According to DFT (r2SCAN), Mg2NiPdAs2 (Ibam, orthorhombic) has an unscreened free-electron (Drude) plasma energy of 3.16 eV, a minimum unscreened plasma energy over polarizations of 2.58 eV, a lowest plasmon energy of 1.70 eV, a transparency window width above the plasmon energy of 0.00 eV, a fraction of incident sunlight absorbed by an opaque specimen of 53 % and a VLT (10 nm film) of 52 %.